{"formula": "melt-quenched amorphous AlSiOxNy (Al:Si = 70:30, O:N = 75:25)", "xc": "r2SCAN+rVV10", "remark": "a learned potential made the glass; this method failed its lab check; its conductivities tend to be low", "Allen-Feldman thermal conductivity at 300 K [W/mK]": 1.32, "thermal diffusivity κ/(ρc) at 300 K [mm²/s]": 0.581}
{"formula": "melt-quenched amorphous Al0.74Si0.18Y0.08O1.59", "xc": "r2SCAN+rVV10", "remark": "a learned potential made the glass; this method failed its lab check; its conductivities tend to be low", "Allen-Feldman thermal conductivity at 300 K [W/mK]": 1.23, "thermal diffusivity κ/(ρc) at 300 K [mm²/s]": 0.531}
{"formula": "melt-quenched amorphous Si–C–H (31 at.% Si, 51 at.% C and 18 at.% H, 2.512 g/cm3)", "xc": "r2SCAN+rVV10", "remark": "a learned potential made the glass; this method failed its lab check; its conductivities tend to be low", "Allen-Feldman thermal conductivity at 300 K [W/mK]": 1.08, "thermal diffusivity κ/(ρc) at 300 K [mm²/s]": 0.542}
{"formula": "melt-quenched amorphous silicon-nitrogen-hydrogen (50 at.% Si, 10 at.% N and 40 at.% H, 1.798 g/cm3)", "xc": "r2SCAN+rVV10", "remark": "a learned potential made the glass; the alloy has partly unmixed; this method failed its lab check; its conductivities tend to be low", "Allen-Feldman thermal conductivity at 300 K [W/mK]": 0.414, "thermal diffusivity κ/(ρc) at 300 K [mm²/s]": 0.252}
{"formula": "amorphous Ga39Sn32In29 oxide", "xc": "r2SCAN+rVV10", "remark": "a learned potential made the glass; this method failed its lab check; its conductivities tend to be low", "Allen-Feldman thermal conductivity at 300 K [W/mK]": 0.807, "thermal diffusivity κ/(ρc) at 300 K [mm²/s]": 0.322}
{"formula": "melt-quenched amorphous Si–C–H (56 at.% Si, 10 at.% C and 34 at.% H, 2.097 g/cm3)", "xc": "r2SCAN+rVV10", "remark": "a learned potential made the glass; the alloy has partly unmixed; this method failed its lab check; its conductivities tend to be low", "Allen-Feldman thermal conductivity at 300 K [W/mK]": 0.574, "thermal diffusivity κ/(ρc) at 300 K [mm²/s]": 0.317}
{"formula": "amorphous Hf64Mg19Nb10Al7 oxide", "xc": "r2SCAN+rVV10", "remark": "a learned potential made the glass; this method failed its lab check; its conductivities tend to be low", "Allen-Feldman thermal conductivity at 300 K [W/mK]": 0.870, "thermal diffusivity κ/(ρc) at 300 K [mm²/s]": 0.337}
{"formula": "melt-quenched amorphous Al0.61Si0.26Ta0.13O1.76", "xc": "r2SCAN+rVV10", "remark": "a learned potential made the glass; this method failed its lab check; its conductivities tend to be low", "Allen-Feldman thermal conductivity at 300 K [W/mK]": 0.996, "thermal diffusivity κ/(ρc) at 300 K [mm²/s]": 0.447}